Calculated properties

Compound, Space group, System, Functional, Remark, Result
Bi4Se3(0001) deposited on InF3(01-12), -, -, r2SCAN+rVV10, this method failed a lab check: work of separation, work of separation 0.294 J m⁻²
Lu4MnS7, Cm, -, r2SCAN, -, Mn–S nearest-neighbor distance 2.53 Å; Lu–S nearest-neighbor distance 2.60 Å
HfTe2 (hafnium ditelluride), P63mc, -, r2SCAN+rVV10, -, Hf 5d contribution to N(EF) in states per eV per Hf atom 0.27; Te 5s contribution to N(EF) in states per eV per Te atom 0.004; Te 5p contribution to N(EF) in states per eV per Te atom 0.057
CdZn3S3Te, P3m1, +1.5% uniaxial strain along [1-100], r2SCAN, -, lowest zone-center optical phonon frequency (negative if imaginary) 39.30 1/cm
Mg2Sc6NO, Fm-3m, -, PBEsol, -, mass per unit volume 3.259 g cm⁻³; mean distance to the closest neighbouring atom 2.403 Å; a-axis lattice constant 8.921 Å; ⟨d⟩ from the N site to its 6 NNs 2.210 Å
rock salt magnesium oxide, -, N replacing O complexed with Ga replacing Mg, HSE06, Ga_Mg–N_O(+4) may not be converged, "binding energy ((Ga_{Mg}-N_{O})[4+] formed from Ga_{Mg}[+] + N_{O}[3+], positive means attraction) -0.75 eV"
trigonal La2O3(0001) deposited on LiF(100), -, -, r2SCAN+rVV10, -, work of separation 0.446 J m⁻²; shortest interatomic distance across the interface 2.06 Å; interfacial dipole energy 0.185 eV
Ag2In2Te3Se, C2, -, r2SCAN+SOC, "The undoped crystal's own electrons and holes change the coefficient by 10 μV/K or more up to 10¹⁸ per cm³ at 600 K and up to 10¹⁹ at 900 K, and the second set's often at heavier doping and lower temperature too. Those values, of which some even have their sign reversed, hang on the gap, and on giving electrons and holes the same relaxation time. r2SCAN usually makes a gap too narrow. HSE06 gives these bands a gap of 0.79 eV", ratio of electrical conductivity to relaxation time along the highest-conductivity axis at 300 K without doping 0.00054 ×10¹⁸ per Ω m s; ratio of electrical conductivity to relaxation time along the highest-conductivity axis at 600 K without doping 0.068 ×10¹⁸ per Ω m s; ratio of electrical conductivity to relaxation time along the highest-conductivity axis at 900 K without doping 0.42 ×10¹⁸ per Ω m s; undoped electrical conductivity over relaxation time along the second principal axis at 300 K 0.00044 ×10¹⁸ per Ω m s; undoped electrical conductivity over relaxation time along the second principal axis at 600 K 0.058 ×10¹⁸ per Ω m s; undoped electrical conductivity over relaxation time along the second principal axis at 900 K 0.36 ×10¹⁸ per Ω m s